With DFT-r2SCAN, we obtain for a (001)-oriented orthorhombic GaBa3LiP2H2S surface (space group #25) a surface energy σ of 0.6 J/m2.
With DFT-r2SCAN, we obtain for a (010)-oriented monoclinic Ru4Sr7O19 surface (space group #12) (terminated by a half-occupied layer of O, with Sr7Ru4O7, 12 O and Sr7Ru4O7 beneath) a surface energy σ of 0.8 J/m2.
Calculations on a (310)-oriented orthorhombic SnCu2Se2S surface (space group #36) with DFT-r2SCAN yield a surface energy σ of 0.3 J/m2.
With DFT-r2SCAN, we obtain for a (010)-oriented beta-sodium metaaluminate surface (O-terminated, with NaAl beneath) a surface energy σ of 1.7 J/m2.
Calculations on the (10-10) surface of MgScGa (space group P63/mmc) (8.2 Å film) with DFT-r2SCAN yield a surface energy σ of 1.7 J/m2.
With DFT-r2SCAN, we obtain for the (0001) surface of Ir7Pd3 (space group P-6m2) a surface energy σ of 1.5 J/m2.
Calculations on a (2-1-12)-oriented trigonal NiAs2O6 surface (space group #162) with DFT-r2SCAN yield a surface energy σ of 1.2 J/m2.
Calculations on a (100)-oriented monoclinic Ni3IrB2 surface (space group #12) (11.3 Å thin film) with DFT-r2SCAN yield a surface energy σ of 2.1 J/m2.
Calculations on a (10-11)-oriented hexagonal Al3RuNi2Y3 surface (space group #189) (nonmagnetic calculation) with DFT-r2SCAN yield a surface energy σ of 1.5 J/m2.
Calculations on a (0001)-oriented rhombohedral ZrNi3Y4O14 surface (space group #166) (nonmagnetic calculation) with r²SCAN+U (remark: may be polar) yield a surface energy σ of 1.3 J/m2.
Calculations on a (110)-oriented cubic HgRb2AsBr6 surface (space group #225) with r²SCAN+rVV10 yield a surface energy σ of 0.2 J/m2.
With DFT (LDA), we obtain for a (110)-oriented tetragonal AuPdTi surface (space group #107) (9.4 Å thin film) (remark: doubtful: it includes the strain energy of another functional's geometry) a surface energy σ of 1.8 J/m2.
Calculations on the (0001) surface of GeSb4Se7 (space group P-3m1) with r²SCAN+rVV10 yield a surface energy σ of 0.2 J/m2.
With DFT-r2SCAN, we obtain for a (121)-oriented tetragonal Cu2AgAsTe4 surface (space group #82) a surface energy σ of 0.3 J/m2.
Calculations on a (120)-oriented orthorhombic SnPbS2 surface (space group #31) with r²SCAN+rVV10 yield a surface energy σ of 0.6 J/m2.
With r²SCAN+rVV10, we obtain for a (0001)-oriented rhombohedral Sc4As3 surface (space group #166) a surface energy σ of 1.0 J/m2.